First-principles data

We ran DFT (r2SCAN) on Li2CoSnO4 [P2/m] and found that its cell volume V (Z = 1) is 79.05 Å³.